Calculated properties

We ran WC on Ca3Se4Sn (space group P4/mmm, no. 123) and found that its conventional cell volume (Z = 1) is 205.9 Å³.
We ran rev-vdW-DF2 on AlCLi (space group F-43m, no. 216) and found that its conventional cell volume is 118.3 Å³ and its number of formula units Z is 4.
We ran MACE-MPA-0 (machine-learned potential) on HfO4Sn (space group I4_1/a, no. 88) and found that its conventional cell volume is 279.2 Å³ and its number of atoms in the cell is 24.
When La2Ru3 (space group Cmce, no. 64) is calculated with r²SCAN, the conventional cell volume (Z = 4) is 439.4 Å³.
We ran r²SCAN on CaFeMgTe3 (space group P1, no. 1) and found that its conventional cell volume is 1768 Å³ and its number of formula units Z is 10.
We ran r2SCAN+U on α-B2CuO6Sr2 and found that its conventional cell volume is 271.7 Å³ and its number of formula units Z is 2.
When filled skutterudite Fe4P12Pr is calculated with r2SCAN, at 300 K with vibrations, the conventional cell volume is 478.7 Å³ and the number of atoms in the cell is 34.
When silicon monotelluride (space group R3m, no. 160) is calculated with r2SCAN+rVV10, the conventional cell volume (hexagonal axes, 6 atoms) is 149.3 Å³.